Computed values

When LiCuBe₆Al [I4₁md, no. 109] is calculated with linear response in r2SCAN, the EPC constant λ calculated with r2SCAN is 0.39.